compound & symmetry & functional & energy separation between the two highest valence bands [eV] \\
\hline
monoclinic La2YIn3Te6 & C2/m & r2SCAN+rVV10 & 1.54 \\